DFT-r2SCAN gives Cs2RbK(TeO3)2 (P-3m1) a unit-cell volume of 283.0 Å³ and a number of formula units Z of 1. DFT-r2SCAN predicts that LaRuZn3 (P21/m) has a unit-cell volume (Z = 2) of 179.3 Å³ and a volume per atom of 17.93 Å³. DFT-PBEsol predicts that Nb3AlCN (P-3m1) has a unit-cell volume (12 atoms) of 156.6 Å³. r²SCAN+D3 gives CaB3O3(OH)5·4H2O (P2_1/c) a unit-cell volume (116 atoms) of 944.2 Å³. DFT-r2SCAN predicts that HgTe (P4_2/mnm) has a unit-cell volume of 300.3 Å³ and a number of atoms in the cell of 8. DFT (LDA) gives β-SnTe a unit-cell volume of 243.5 Å³ and a number of atoms in the cell of 8. r²SCAN+rVV10 predicts that KTlPuBr6 (P-31c) has a unit-cell volume of 682.4 Å³ and a number of atoms in the cell of 18. DFT-r2SCAN predicts that Mg2HfTa6O11 (P-3m1) has a unit-cell volume (20 atoms) of 241.6 Å³. HSE06+D3(BJ) predicts that C12H12CrO6 (R3) has a unit-cell volume (hexagonal axes, 93 atoms) of 926.5 Å³. PET-MAD-S 1.6 (machine-learned potential) predicts that Cd2Pb2Se3Te (P3m1) has a unit-cell volume of 283.7 Å³ and a number of atoms in the cell of 8. DFT-HSE06 gives Eu2BiSb2 (Immm) a unit-cell volume of 323.9 Å³ and a number of atoms in the cell of 10. PET-OMat-S (machine-learned potential) predicts that FeIn2S4 (Fd-3m) has a unit-cell volume (56 atoms) of 1215 Å³ and a volume per atom of 21.70 Å³. AM05 predicts that CaHgSe2 (R-3m) has a unit-cell volume (hexagonal axes, Z = 3) of 295.4 Å³. SevenNet-0 (machine-learned potential) gives Co5Ni3Pt2 (Amm2) a unit-cell volume (Z = 2) of 239.2 Å³. MACE-MPA-0 (machine-learned potential) predicts that SrMg2Zn6 (Immm) has a unit-cell volume (Z = 2) of 378.6 Å³. DFT-PBE predicts that LiInI4 (C2) has a unit-cell volume of 2437 Å³ and a number of atoms in the cell of 36.